crystal  space group  theory  elastic constant (C44) [GPa]  elastic constant (C55) [GPa]  elastic constant (C66) [GPa]  elastic constant (C15) [GPa]  elastic constant (C25) [GPa]  elastic constant (C35) [GPa]
YMn5Al7  Cm  r²SCAN  67.0  76.0  59.3  21.4  -10.5  7.0